Simulation summary

Cu2Mg(PO4)2 (space group C2) by r2SCAN → ΔE_hull 75 meV/atom, E_coh 4.99 eV per atom, mass per unit volume 3.99 g/cc
MgInAlS4 (space group Imma) by r2SCAN → ΔE_hull 34 meV/atom, E_coh 3.98 eV per atom, mass per unit volume 3.43 g/cc
C22H18F4I2N2S2 (space group P-1) by r2SCAN+rVV10 → ΔE_hull 266 meV/atom, E_coh 4.84 eV per atom, mass per unit volume 2.05 g/cc, formation energy with SOC -0.167 eV per atom
Ti2VSe4 (space group C2/m) by r2SCAN → ΔE_hull 0.0 meV/atom, E_coh 4.74 eV per atom, mass per unit volume 5.49 g/cc
LaGaSe2 (space group C2) by r2SCAN+rVV10 → ΔE_hull 51 meV/atom, E_coh 4.76 eV per atom, mass per unit volume 6.18 g/cc
Mg3Ni3PdO8 (space group R-3m) by r2SCAN+U → ΔE_hull 10 meV/atom, mass per unit volume 5.39 g/cc
Tb6OsI10 (space group P-1) by r2SCAN+rVV10 (remark: 4f levels left out) → ΔE_hull 0.0 meV/atom, mass per unit volume 6.40 g/cc, formation energy with SOC -1.396 eV per atom
LiAg2RhBr6 (space group R3) by r2SCAN+rVV10 → ΔE_hull 39 meV/atom, E_coh 2.98 eV per atom, mass per unit volume 5.32 g/cc
BaNi(PO4)2 (space group C2/m) by r2SCAN+U → ΔE_hull 127 meV/atom, mass per unit volume 4.22 g/cc
KTlMgBr6 (space group P-31c) by r2SCAN+rVV10 → ΔE_hull 23 meV/atom, E_coh 2.81 eV per atom, mass per unit volume 4.19 g/cc, formation energy with SOC -1.251 eV per atom
Tl3PS4 (space group Pnma) by r2SCAN+rVV10 → ΔE_hull 0.0 meV/atom, E_coh 3.38 eV per atom, mass per unit volume 6.06 g/cc, formation energy with SOC -0.456 eV per atom [experiment: density = 6.04 g/cm³ (K3PS4 type, X-ray density, X-ray diffraction)]
C16H14N4 (space group P2_1/c) by r2SCAN+rVV10 → ΔE_hull 264 meV/atom, E_coh 5.08 eV per atom, mass per unit volume 1.38 g/cc
CrF5 (space group C2/c) by r2SCAN+U+rVV10 → ΔE_hull 53 meV/atom, mass per unit volume 3.43 g/cc
BaGdCuTeSe2 (space group Cmcm) by r2SCAN+rVV10 → ΔE_hull 31 meV/atom, E_coh 4.78 eV per atom, mass per unit volume 6.27 g/cc, formation energy with SOC -1.679 eV per atom
CsScSe4 (space group P4/nbm) by r2SCAN+rVV10 → ΔE_hull 34 meV/atom, E_coh 3.88 eV per atom, mass per unit volume 5.03 g/cc
Cs2HgTe2 (space group I4/mmm) by r2SCAN+rVV10 → ΔE_hull 80 meV/atom, E_coh 2.34 eV per atom, mass per unit volume 4.38 g/cc, formation energy with SOC -0.882 eV per atom
ZnAlON (space group Pca2_1) by r2SCAN → ΔE_hull 9 meV/atom, E_coh 4.86 eV per atom, mass per unit volume 4.61 g/cc
PbHf(AsO4)2 (space group C2/m) by r2SCAN → ΔE_hull 8 meV/atom, E_coh 5.13 eV per atom, mass per unit volume 6.10 g/cc, formation energy with SOC -1.964 eV per atom
KBeP (space group Pnma) by r2SCAN → ΔE_hull 0.0 meV/atom, E_coh 3.27 eV per atom, mass per unit volume 1.93 g/cc
Sc3Am(BO3)4 (space group C2) by r2SCAN → ΔE_hull 6 meV/atom, E_coh 6.87 eV per atom, mass per unit volume 4.65 g/cc, formation energy with SOC -3.214 eV per atom
AgBi3O4Cl2 (space group Amm2) by r2SCAN → ΔE_hull 7 meV/atom, E_coh 3.58 eV per atom, mass per unit volume 7.84 g/cc, formation energy with SOC -1.076 eV per atom
Zn3GeTe2F6 (space group C2) by r2SCAN → ΔE_hull 44 meV/atom, E_coh 3.42 eV per atom, mass per unit volume 5.19 g/cc, formation energy with SOC -1.910 eV per atom
Rb3NpS4 (space group P2/c) by r2SCAN+rVV10 → ΔE_hull 44 meV/atom, E_coh 3.99 eV per atom, mass per unit volume 4.18 g/cc, formation energy with SOC -1.538 eV per atom
RbK3Tl4Br8 (space group R-3m) by r2SCAN+rVV10 → ΔE_hull 22 meV/atom, E_coh 3.00 eV per atom, mass per unit volume 4.75 g/cc, formation energy with SOC -1.401 eV per atom